Simulation summary

1. Ge0.22Si0.45Se0.33 glass: r2SCAN+rVV10 (remark: a learned potential made the glass) mass per unit volume 3.771 g/cm^3, Young's modulus (Y) 58.7 GPa, ⟨CN⟩ 3.34, average bond length 2.380 Å, energy of formation -0.0514 eV/atom
2. TeO3 [P6/mmm], no spin: r²SCAN crystal density 5.13 g/cm^3, cohesive energy E_c 3.53 eV/atom, total DOS at the Fermi energy 0.057 per eV per atom [observed: TeO3 (R-3c): density 5.08 g/cm³ (288 to 298 K)]
3. W2CuSn [P3]: r²SCAN crystal density 11.81 g/cm^3, energy above the convex hull of competing phases 73 meV/atom, cohesive energy E_c 5.70 eV/atom, total DOS at the Fermi energy 0.32 per eV per atom
4. BaIr2B2 [I4/mmm]: r²SCAN crystal density 10.16 g/cm^3, energy above the convex hull of competing phases -32 meV/atom, cohesive energy E_c 6.34 eV/atom, total DOS at the Fermi energy 0.23 per eV per atom
5. YCo3B2 [P6/mmm], NSP calculation: r²SCAN crystal density 7.45 g/cm^3, cohesive energy E_c 5.50 eV/atom, total DOS at the Fermi energy 0.55 per eV per atom
6. In0.18Ge0.1As0.27Se0.45 glass: r2SCAN+rVV10 (remark: a learned potential made the glass) mass per unit volume 5.047 g/cm^3, Young's modulus (Y) 28.209 GPa, ⟨CN⟩ 3.133, average bond length 2.565 Å, energy of formation -0.248 eV/atom
7. non-crystalline Co0.56Zr0.11Ge0.14P0.19: r²SCAN (remark: a learned potential made the glass) volumetric mass density 7.74 g/cm^3
8. Sn2Sb2Te4Se [Cm]: r²SCAN crystal density 5.982 g/cm^3, average nearest-neighbor distance 2.927 Å, a-axis lattice constant 13.91 Å, b lattice parameter 6.138 Å, lattice constant c 9.817 Å, β angle of the conventional unit cell 134.8 degrees